{"compound": "RbK₂CdF₅", "space_group": "Immm, no. 71", "method": "HSE", "calculated direct gap E_g^dir [eV]": 6.48, "calculated band gap including spin-orbit coupling [eV]": 6.21}
{"compound": "F-43m NbRuSb(110) on P-4m2 AlInAs2(100) [zincblende (110)]", "method": "r2SCAN+rVV10", "ideal work of separation (W_sep) [J/m^2]": 2.20, "shortest interatomic distance across the interface [Å]": 2.52, "interfacial dipole [eV]": 0.10}